NiPdIO6 in P42nm by r²SCAN -> total magnetic moment per formula unit 1.35 μB
Ga2O6Sr3 in R-3m by r²SCAN -> total magnetic moment per formula unit 0.00 μB
CsGe4Ir4La in P4/nmm by r²SCAN -> total magnetic moment per formula unit 0.00 μB
CrSbSr in P4/nmm by r²SCAN -> total magnetic moment per formula unit 0.00 μB
CoCr3Fe2O8 in Cm by PBE+U (remark: another spin order may be lower) -> total magnetic moment per formula unit 0.99 μB
BaF2 in P42/mnm by r²SCAN -> total magnetic moment per formula unit 0.00 μB
CaLi in Pm-3m by r²SCAN -> total magnetic moment per formula unit 0.00 μB
eta-Mn3N2 in I4/mmm by r²SCAN -> total magnetic moment per formula unit 0.00 μB
F3FeFr in C2 by r2SCAN+U -> total magnetic moment per formula unit 0.00 μB
x-Ca2O4Si in P21/c by r²SCAN -> total magnetic moment per formula unit 0.00 μB
GaRhTiV in F-43m by OFR2 -> total magnetic moment per formula unit 2.99 μB
arsenopyrite-type AsFeSe by GGA-PBEsol -> total magnetic moment per formula unit 0.00 μB
Mg3VO4 in Pm-3m by GGA-PBEsol -> total magnetic moment per formula unit 0.00 μB
ZrCoGe in P4/nmm by r²SCAN -> total magnetic moment per formula unit 0.88 μB
CrMoP in Pnma by r²SCAN -> total magnetic moment per formula unit 0.00 μB
Cu2F4Rb in I41/a by r²SCAN -> total magnetic moment per formula unit 1.00 μB